At the r2SCAN level, Sn$_6$AsTe$_3$S$_2$ in C2/m, No. 12 shows a unit cell volume of 670.7 Å³, a number of formula units Z of 2 and a volume per atom of 27.95 Å³.

According to HISS, BaMg$_2$InGa in Fmm2, No. 42 has a volume of the conventional unit cell (Z = 4) of 559.0 Å³.

According to HSE06, ordered Hg$_{0.5}$Zn$_{0.5}$S in Cm, No. 8 has a volume of the conventional unit cell of 364.4 Å³ and a number of atoms in the cell of 16.

According to r2SCAN, SrNi4 in R-3m has a unit cell volume (hexagonal axes, 15 atoms) of 300.6 Å³ and a volume per atom of 20.04 Å³.

According to r2SCAN, CoRh in Pm-3m has a unit cell volume of 25.90 Å³, a number of atoms in the cell of 2 and a volume per atom of 12.95 Å³.

According to r²SCAN+rVV10, AgSbTe$_3$ in C2, No. 5 has a volume of the unit cell (Z = 32) of 4854 Å³.

At the HSE06 level, Pt$_3$Se$_2$S$_6$ in P1, No. 1 shows a cell volume V of 202.5 Å³ and a number of formula units Z of 1.

At the r2SCAN level, Mg$_2$Ta$_2$O$_5$ in C2/m, No. 12 shows a volume of the unit cell of 771.8 Å³, a number of formula units Z of 8 and a volume per atom of 10.72 Å³.

According to PET-MAD-S 1.6 (machine-learned potential), Cs$_2$PdAgF$_6$ in Fm$\bar{3}$m, No. 225 has a cell volume V (Z = 4) of 686.8 Å³.

At the r2SCAN level, Mg3Ni2IrIn3 in P-62m shows a volume of the unit cell (Z = 1) of 153.4 Å³.

At the PBEsol level, ScCu$_4$Sb$_2$ in P4$_2$/mnm, No. 136 shows a cell volume of 230.4 Å³, a number of atoms in the cell of 14 and a volume per atom of 16.46 Å³.

At the r2SCAN level, Nd$_2$PdPb in C2/c, No. 15 shows a volume of the unit cell of 1365 Å³ and a number of atoms in the cell of 48.